Simulation summary

[r²SCAN] ScHf3C2Se2 (space group P3m1): ħω_p (intraband, unscreened) = 3.16 eV, minimum Drude plasma frequency over polarization directions = 1.98 eV, energy of the lowest plasmon mode = 20.26 eV, solar energy absorption of an opaque layer = 54 %, daylight transmittance of a 10 nm film = 43 %, hyperbolic spectral bandwidth Δ(ħω) = 0.00 eV
[r²SCAN] hexagonal Mg14SnSb (space group #187): ħω_p (intraband, unscreened) = 4.92 eV, minimum Drude plasma frequency over polarization directions = 4.51 eV, energy of the lowest plasmon mode = 11.80 eV, −ε1/ε2 at 633 nm = 1.4, solar energy absorption of an opaque layer = 18 %, daylight transmittance of a 10 nm film = 16 %
[r²SCAN] cubic RuIrZnGe (space group #216): ħω_p (intraband, unscreened) = 6.55 eV, energy of the lowest plasmon mode = 19.88 eV, solar energy absorption of an opaque layer = 43 %, daylight transmittance of a 10 nm film = 29 %, average interband ε₂ between 800 and 2500 nm = 9.6
[r²SCAN] tetragonal La4CuGa3 (space group #123): ħω_p (intraband, unscreened) = 3.58 eV, minimum Drude plasma frequency over polarization directions = 3.49 eV, energy of the lowest plasmon mode = 11.75 eV, −ε1/ε2 at 633 nm = 0.16, solar energy absorption of an opaque layer = 38 %, daylight transmittance of a 10 nm film = 19 %
[r²SCAN] tetragonal Rh2CuSi (space group #123): ħω_p (intraband, unscreened) = 5.13 eV, minimum Drude plasma frequency over polarization directions = 4.66 eV, energy of the lowest plasmon mode = 20.49 eV, solar energy absorption of an opaque layer = 43 %, daylight transmittance of a 10 nm film = 25 %, hyperbolic spectral bandwidth Δ(ħω) = 0.00 eV
[r²SCAN] tetragonal Hf2RhZn (space group #123): ħω_p (intraband, unscreened) = 4.48 eV, minimum Drude plasma frequency over polarization directions = 4.08 eV, energy of the lowest plasmon mode = 13.61 eV, solar energy absorption of an opaque layer = 43 %, daylight transmittance of a 10 nm film = 24 %, hyperbolic spectral bandwidth Δ(ħω) = 0.00 eV
[r²SCAN] cubic TiFeAl2 (space group #216): ħω_p (intraband, unscreened) = 1.61 eV, energy of the lowest plasmon mode = 18.13 eV, solar energy absorption of an opaque layer = 45 %, daylight transmittance of a 10 nm film = 22 %, average interband ε₂ between 800 and 2500 nm = 32
[r²SCAN+rVV10] monoclinic Sc4Te4Se (space group #12): ħω_p (intraband, unscreened) = 2.85 eV, minimum Drude plasma frequency over polarization directions = 2.22 eV, energy of the lowest plasmon mode = 17.30 eV, solar energy absorption of an opaque layer = 65 %, daylight transmittance of a 10 nm film = 44 %, hyperbolic spectral bandwidth Δ(ħω) = 0.00 eV